Computed values

| compound | symmetry | case | method | remark | result |
|---|---|---|---|---|---|
| GaPSe₃S | P1 | - | r2SCAN and r2SCAN+rVV10 | - | largest electro-optic tensor element r_ij 8.37 pm/V; max. electro-optic FOM (n³r) 138 pm/V; maximum electro-optic figure of merit n³r/ε (ε along the field) 15.4 pm/V |
| Cs₂PdI₂Cl₄ | I4/mmm | - | r2SCAN + spin-orbit coupling | The undoped crystal's own electrons and holes change the coefficient by 10 μV/K or more up to 10¹⁸ per cm³ at 600 K and up to 10¹⁹ at 900 K, and the second set's often at heavier doping and lower temperature too. Those values, of which some even have their sign reversed, hang on the gap, and on giving electrons and holes the same relaxation time. r2SCAN usually makes a gap too narrow. HSE06 gives these bands a gap of 1.30 eV | conductivity-to-relaxation-time ratio (undoped, a direction, 600 K) 0.0026 ×10¹⁸ per Ω m s; conductivity-to-relaxation-time ratio (undoped, a direction, 900 K) 0.036 ×10¹⁸ per Ω m s; c-axis electrical conductivity per relaxation time σ/τ of the undoped material at 600 K 0.055 ×10¹⁸ per Ω m s; c-axis electrical conductivity per relaxation time σ/τ of the undoped material at 900 K 1.0 ×10¹⁸ per Ω m s |
| Ag3Se2 | C2/m | - | HSE06 | - | calculated band gap 0.00 eV |
| BaCaFe₄O₈ | P-31m | - | r2SCAN+U | - | barium electric field gradient (V_zz) -5.32 ×10²¹ V/m²; asymmetry parameter η of the Ba EFG tensor 0.00; Ba quadrupolar coupling magnitude 30.4 MHz; maximum barium nuclear quadrupole resonance (NQR) frequency 15.2 MHz; calcium electric field gradient (V_zz) -2.23 ×10²¹ V/m²; asymmetry parameter η of the Ca EFG tensor 0.00 |
| Sc₂Ga₃ | Fdd2 | - | r²SCAN | - | absorption cross section per unit volume of a small sphere in water from 400 to 700 nm 16 μm²/μm³; absorption cross section per unit volume of a small sphere in water from 700 to 1350 nm 4.6 μm²/μm³ |
| Cs₂CeCl₆ | P-3m1 | (0001) surface, Cs termination above 3 Cl | r2SCAN+rVV10 | - | directionally averaged tensile surface stress 0.0 N/m |
| Hf₂ZrGeO₈ | I-4 | - | HSE06 | - | minimum optical phonon frequency ω_min at the Γ point (imaginary modes negative) 104.6 cm^-1 |
| NbW₅Mo₂ | C2/m | - | r²SCAN | - | unit cell dimension a 5.502 Å; lattice parameter b 18.00 Å; unit-cell edge length c 2.750 Å |